First-principles data

Sr3CaS3O (space group P4/mmm)
functional: rSCAN
remark: doubtful: the cell and its end members may not have kept one structure
enthalpy of mixing ΔH_mix from the Pm-3m end members Sr3CaO4 and Sr3CaS4: 176.6 meV/atom